Simulation summary

Q: What does DFT-r2SCAN give for Hf5MnRh4 in P4/mmm?
A: The interband part of Im ε(ω) at a photon energy of 0.5 eV is 45, the interband part of Im ε(ω) at a photon energy of 0.75 eV is 24, the interband part of Im ε(ω) at a photon energy of 1 eV is 21, the interband part of Im ε(ω) at a photon energy of 1.25 eV is 19, the interband part of Im ε(ω) at a photon energy of 1.5 eV is 17 and the interband part of Im ε(ω) at a photon energy of 2 eV is 14.

Q: What does r²SCAN+rVV10 give for monoclinic C12H16Br2N2Na2O7S2 in C2, #5?
A: The in-plane electron effective mass is 10 m₀, the electron effective mass mn* (density of states) is 12 m₀, the effective density of states for electrons at T = 300 K is 1e+21 per cm³, the energy separation to the next conduction band is 0.00 eV, the hole mass is 39 m₀ and the in-plane hole mass is 28 m₀.

Task: estimate the DFT-r2SCAN result for the (111) surface of cubic Y2O3 in Ia-3, #206.
Answer: VBM depth below vacuum 5.65 eV

Q: What does DFT-r2SCAN give for Hf2AuSb3 in P-4m2?
A: The average atomic basin volume of hafnium from Bader analysis is 15.2 Å3, the average atomic basin volume of gold from Bader analysis is 23.1 Å3 and the average atomic basin volume of antimony from Bader analysis is 27.5 Å3.

Q: What does r²SCAN + SOC give for CB electrons in triclinic Be2(BO3)(OH)·H2O in P1, #1?
A: The thermoelectric power (TEP) at 600 K with doping of 1e+18 per cubic centimetre is -505 uV/K, the thermoelectric power (TEP) at 600 K with doping of 1e+19 per cubic centimetre is -309 uV/K and the thermoelectric power (TEP) at 600 K with doping of 1e+20 per cubic centimetre is -132 uV/K.

Q: What does DFT-HSE06 give for tetragonal Ca1 Cu2 Ge1 S4 in I-42m, #121?
A: The high-frequency relative permittivity is 5.83, the refractive index n is 2.42, the double refraction is 0.037, the below-bandgap Fresnel reflectance is 0.172 and the electronic polarizability αe is 24.0 Å³ per formula unit.

Q: What does DFT-r2SCAN give for ScTi2N2 in R-3m?
A: The cell volume per atom is 12.0 Å³/atom.

Task: estimate the r²SCAN with HSE06 band edges result for O vacancy in CaGe2O5 in P-1 (site 2i at 0.07 0.93 0.25, in the growth that favours it most) (remark: further charges may be stable).
Answer: midgap formation energy 0.65 eV

Task: estimate the r²SCAN+rVV10 result for triclinic C20H22CdN8O6 in P-1, #2.
Answer: shear elastic modulus 6.1 GPa, Young modulus 15.9 GPa, Poisson's ratio ν 0.32, density ρ 1.78 g/cm3, inverse volume compressibility 12.8 GPa and elastic anisotropy index Aᵁ 4.8

Task: estimate the DFT-HSE06 result for trigonal Br6 K1 Pb1 Pm1 in P-31c, #163 (remark: 4f levels left out).
Answer: calculated direct band gap 5.06 eV

Q: What does r²SCAN+rVV10 give for monoclinic C15H13BrN2O in P21, #4?
A: The effective mass of holes at an angle of 9° to [101] is 5.0 m₀, the hole effective mass along the b axis is 5.8 m₀ and the effective mass of holes at an angle of 28° to [10−1] is 21 m₀.

Q: What does DFT-r2SCAN give for the (010) surface of monoclinic Bi1 O4 Y1 in C2/c, #15 (thickness t = 5.5 Å)?
A: The surface energy γ is 1.40 J m-2.